Simulation summary

- trigonal Co1 Fe1 O6 Sb1 (P-31c): r2SCAN+U K0 197 GPa
- monoclinic C5H5ClCuN3O2 (P21/c): r2SCAN+rVV10 K0 20 GPa
- tetragonal Mn1 Sc4 Zn3 (P4/mmm): r²SCAN K0 77 GPa
- tetragonal Be1 Cd1 Mg1 Se4 Zn1 (I-4): MACE-MPA-0 (machine-learned potential) K0 54 GPa
- orthorhombic O9 S2 Tl1 V1 (P212121): r²SCAN K0 32 GPa
- triclinic O4 Pb2 Si1 (P-1): r²SCAN K0 49 GPa
- tetragonal ordered Mg0.8Cd0.2S (I4/m): r²SCAN K0 80 GPa
- monoclinic Cu1 In1 Mg2 Se4 (Cm): r2SCAN+rVV10 K0 55 GPa